rhombohedral Sc4SeS2 in R-3m, rhombohedral / DFT-r2SCAN / E_hull: 33 meV/atom / atomisation energy per atom: 5.23 eV per atom / electronic DOS g(EF): 0.46 per eV per atom / γ_bare: 7.49 mJ/(mol K²) / volumetric mass density: 3.87 g/cm^3
ScCu3 in R-3m / DFT-r2SCAN / E_hull: 32 meV/atom / atomisation energy per atom: 4.12 eV per atom / electronic DOS g(EF): 0.67 per eV per atom / γ_bare: 6.32 mJ/(mol K²) / volumetric mass density: 6.91 g/cm^3
Hf3Cu4Si4 in Immm / DFT-r2SCAN / E_hull: 2 meV/atom / atomisation energy per atom: 5.38 eV per atom / electronic DOS g(EF): 0.40 per eV per atom / γ_bare: 10.3 mJ/(mol K²) / volumetric mass density: 9.38 g/cm^3 / formation enthalpy with spin-orbit coupling: -0.535 eV per atom
Ba2SbS3 in Immm / r²SCAN+rVV10 / E_hull: 94 meV/atom / atomisation energy per atom: 4.42 eV per atom / electronic DOS g(EF): 0.18 per eV per atom / γ_bare: 2.52 mJ/(mol K²) / volumetric mass density: 4.67 g/cm^3 / formation enthalpy with spin-orbit coupling: -1.675 eV per atom